Calculated properties

Hf₂Nb₉Tc(100) slab in No. 12
functional: r2SCAN meta-GGA
electron work function: 4.50 eV

LiLa2IrO6 in P21/c, (011) surface, ending in O over La
functional: r2SCAN meta-GGA
electron work function: 3.82 eV

CaMg₄Ag(100) slab in No. 51, half a layer of Mg termination above Mg and CaMgAg
functional: r2SCAN meta-GGA
electron work function: 3.33 eV

GeAsTe₃(100) slab in No. 11, Te termination above As
functional: r2SCAN+rVV10
electron work function: 5.10 eV

BaSrPdGa in R3m, (11-20) surface, 4.4 Å film
functional: N12-SX
electron work function: 2.43 eV

Mg₈Rh₂Pd(11-1) slab in No. 12, Mg termination above Mg and Mg
functional: r2SCAN meta-GGA
electron work function: 3.28 eV

Co₂GaSn(210) slab in No. 225
functional: r2SCAN meta-GGA
electron work function: 4.43 eV

YMg4Cu in Cmmm, (100) surface, ending in 2 Mg over 2 Mg, Y, 2 Cu and 2 Mg
functional: r2SCAN meta-GGA
electron work function: 3.36 eV

Pt₇InSi₂(103) slab in No. 139
functional: r2SCAN meta-GGA
electron work function: 4.99 eV

K₃Cu₈Te₂S₄(100) slab in No. 12
functional: r2SCAN+rVV10
electron work function: 3.70 eV

BaPt₂Zn₄(100) slab in No. 136, 7.9 Å film
functional: DFT-LDA
electron work function: 3.54 eV

CaRu₂GeP(101) slab in No. 107, P termination above Ru
functional: r2SCAN meta-GGA
electron work function: 4.47 eV

U₂W(100) slab in No. 139, 8.5 Å film
functional: DFT (PBEsol)
electron work function: 3.33 eV

CaCoPdGe₂(100) slab in No. 119, 4.1 Å film
functional: r2SCAN meta-GGA
remark: doubtful
electron work function: 4.12 eV

ordered ZrIn₀.₅Al₀.₅(100) slab in No. 139, 6.5 Å film
functional: optB88-vdW
electron work function: 3.60 eV

Ta₂MoTe₂S₄(0001) slab in No. 166
functional: r2SCAN+rVV10
electron work function: 6.02 eV